Calculated properties

Cu2WSe4 (copper tungsten selenide) (P-42m, No. 111)
functional: HSE06
calculated band gap: 1.65 eV

Ca2MgS3 (P-3m1, No. 164)
functional: r²SCAN
electron Frohlich coupling: 1.59
electron polaron binding: 73 meV
electron polaron mass: 0.63 m_e
hole Frohlich coupling: 1.91
hole polaron binding: 88 meV
hole polaron mass: 1.0 m_e